DFT results

K2NiH4 (I4/mmm); HSE06+BSE; lowest dipole-allowed exciton energy 1.716 eV
CsLi2RhCl6 (R-3), at 6 GPa; HSE06+BSE; lowest dipole-allowed exciton energy 3.124 eV
KSrIrH6 (F-43m); HSE06+BSE; lowest dipole-allowed exciton energy 3.783 eV; refractive index at λ = 589 nm from the Bethe–Salpeter equation 2.080